a BaCu2Se2(001)/YF3(010) junction was studied in r2SCAN+rVV10 with HSE06 band edges, where its VBO (BaCu2Se2 − YF3) equals 6.98 eV and its CBO (BaCu2Se2 − YF3) equals -1.64 eV.